Simulation summary

gamma-lanthanum metal was studied in r²SCAN, where its magnetic moment on the lanthanum atom equals 0.34 μB. Mn4Na3F12 (space group Im-3) was studied in r2SCAN+U, where its magnetic moment on the manganese atom equals 4.08 μB and its magnetic moment on the fluorine atom equals 0.04 μB.